DFT results

Task: estimate the LAK result for AlN in F-43m.
Answer: unit-cell edge length a 4.379 Å
Experiment gives AlN (F-43m) a = 4.38 Å (zincblende, metastable polytype).

Q: What does r2SCAN+rVV10 give for ordered Ba0.2Ca0.8Te in C2/m, monoclinic?
A: The average self-force constant of Ba is 79 N/m, the average self-force constant of Ca is 58 N/m and the average self-force constant of Te is 69 N/m.

Q: What does SevenNet-0 (machine-learned potential) give for substitutional Ag on the Ru site (Ag_{Ru}) in RuCoCuAl in F-43m, cubic (sublattice concentration 1/8)?
A: The ΔE_sub is -0.09 eV.

Q: What does r2SCAN with spin–orbit coupling give for NbNi5Pt2 in Pbam, orthorhombic?
A: The m_orb(Nb) for M ∥ b is -0.006 Bohr magnetons and the Nb orbital magnetic moment (spin quantization axis along a) is 0.001 Bohr magnetons.